First-principles data

Calculations on InP2S6 in R3 (at 600 K) with r2SCAN+rVV10 yield a median phonon group velocity (heat-carrying modes, minimum-κ direction) of 1.6 km s⁻¹ and a median relaxation time of heat-carrying phonons along the lowest-κ direction of 12 ps.
Calculations on CuC₁₀N₂H₆I₄Cl₂ in P1̄, triclinic with r2SCAN+rVV10 yield a width of the fully spin-polarized energy window below the VBM of 0.13 eV and a spin splitting between the conduction band edges of 1.64 eV.